compound  symmetry  case  functional  remark  result
CuCdF5 (copper cadmium fluoride)  C2/m, no. 12  -  HSE  doubtful: the run may have ended in a false, metastable or unconverged electronic or spin state  calculated band gap 0.0 eV
NbN (niobium mononitride)  Fm-3m, no. 225  -  PBEsol+DMFT at 600 K with a fixed double counting  -  magnetic ions' share of the states at the poorer edge of the gap by DMFT, taken as 0 if there is no gap or a wide band sets it 0.00 %
Ca5As2OS  Cmc2_1, no. 36  -  r²SCAN  -  mean Bader basin volume (Ca) 14.4 Å³; mean Bader basin volume (As) 43.1 Å³; mean Bader basin volume (O) 18.6 Å³; mean Bader basin volume (S) 32.1 Å³
LaCeAl2O6 (lanthanum cerium aluminum oxide)  R32, no. 155  -  r2SCAN+U  -  electrons per atom (filled shells, La 5d) 1.1; band centre from the valence band top (filled shells, La 5d) -4.76 eV; electrons per atom (filled shells, La 4f) 0.2; band centre from the valence band top (filled shells, La 4f) -3.79 eV; electrons per atom (filled shells, Ce 5d) 1.1; band centre from the valence band top (filled shells, Ce 5d) -4.75 eV
VGaF6  R-3  +0.75% biaxial strain in the (0001) plane  HSE12s  -  lowest optical phonon at the zone centre (negative if imaginary) 86.10 cm⁻¹
LuPt2Si (lutetium platinum silicide)  Pnma, no. 62  -  r²SCAN  -  resistivity times mean free path along worst axis 35.9 ×10⁻¹⁶ Ω m²
1T-NbTe2  P-3m1  sheet, 1 layer  rVV10  -  cleavage energy 0.5 J/m2
ThCu4Au intermetallic  F-43m, no. 216  -  r²SCAN  -  shear modulus 44 GPa; Young's modulus 120 GPa
CdCuZn2O4 (cadmium copper zinc oxide)  P2/m, no. 10  under 4 GPa  GGA-PBEsol  -  volume 10 Å³/atom
La6Pd2O (lanthanum palladium oxide)  P2_1/c, no. 14  -  r²SCAN  -  mean Bader charge (La) 0.88 e; mean Bader charge (Pd) -1.92 e; mean Bader charge (O) -1.45 e
NaYSSe  R3m  +3% shear strain between [0001] and [1-100]  HSE06+BSE  -  binding energy of the lowest direct exciton 0.536 eV; energy of the lowest bright exciton 3.220 eV; onset of strong absorption (10 per μm) 3.092 eV; reflectance at 589 nm 20.36 %; refractive index at 589 nm 2.645
ordered Zn0.5Cd0.5CN2  R-3m, no. 166  superlattice, 1/1 stacking  GGA-PBEsol  -  shear modulus (Hill average) 23.46 GPa; Young's modulus (Hill average) 65.64 GPa; elastic constant C11 120.5 GPa; elastic constant C12 75.42 GPa; elastic constant C13 86.53 GPa; elastic constant C33 335.3 GPa
Ti5Ga2Sn  I4/mcm  -  r²SCAN  -  plasma frequency 2.40 eV; rms Fermi velocity 2.36 ×10⁵ m/s; resistivity times mean free path 21.6 ×10⁻¹⁶ Ω m²; lowest plasma frequency 2.33 eV; highest plasma frequency 2.44 eV; resistivity times mean free path along best axis 20.5 ×10⁻¹⁶ Ω m²
AgSbSe2 (silver antimony selenide)  C2/c, no. 15  -  r2SCAN+rVV10  -  mean Bader charge (Ag) 0.34 e; mean Bader charge (Sb) 0.96 e; mean Bader charge (Se) -0.65 e
ordered EuI1.5Br0.5  P3m1, no. 156  -  r2SCAN+rVV10  -  bulk over shear modulus 1.95; longitudinal sound speed 2.13 km/s; transverse sound speed 1.18 km/s; mean sound speed 1.31 km/s; Debye temperature 113 K; minimum lattice thermal conductivity 0.21 W/(m K)
Ag2MgSiSe3S  Cm, no. 8  300 K  r²SCAN  -  lattice thermal conductivity (a) 0.85 W/(m K); lattice thermal conductivity (b) 0.68 W/(m K); lattice thermal conductivity (c) 0.66 W/(m K)
Sr3Pt7Zn2 intermetallic  R-3m, no. 166  -  r²SCAN  -  plasma frequency 3.17 eV; rms Fermi velocity 4.04 ×10⁵ m/s; resistivity times mean free path 21.0 ×10⁻¹⁶ Ω m²; lowest plasma frequency 2.45 eV; highest plasma frequency 3.48 eV; resistivity times mean free path along best axis 17.9 ×10⁻¹⁶ Ω m²
Mg4GeSe3S2  Cm, no. 8  -  MACE-MPA-0 (machine-learned potential)  -  formation energy -1.1 eV/atom
Ta4CuGe (tantalum copper germanide)  I422, no. 97  -  r²SCAN  -  permittivity at 633 nm (ε1) 5.8; permittivity at 633 nm (ε2) 19
Ca3ScAl8  P-4m2  -  r²SCAN  -  magnetic moment 0.0 μB/atom
Tl2Ag2SnTe4 (thallium silver tin telluride)  Fmm2, no. 42  -  r2SCAN+rVV10 shifted to the HSE06 gap  -  calculated onset above band gap 0.28 eV; onset of direct absorption at 10 per μm 1.78 eV; direct absorption at 589 nm 32 per μm; efficiency of an ideal solar cell 0.5 μm thick by direct absorption 22.3 %
La3Ni2In4 intermetallic  C2/m, no. 12  -  r²SCAN  -  elastic constant (C44) 36.4 GPa; elastic constant (C55) 32.8 GPa; elastic constant (C66) 19.1 GPa; elastic constant (C15) -2.1 GPa; elastic constant (C25) -11.1 GPa; elastic constant (C35) -8.3 GPa
ordered MgTa0.5Nb1.5N3  C2/m, no. 12  -  r²SCAN  -  mean Bader charge (Mg) 1.73 e; mean Bader charge (Ta) 2.40 e; mean Bader charge (Nb) 1.84 e; mean Bader charge (N) -1.90 e
La3Mg2In intermetallic  P4/mmm, no. 123  -  r²SCAN  -  permittivity at 633 nm (ε1) -3.3; permittivity at 633 nm (ε2) 19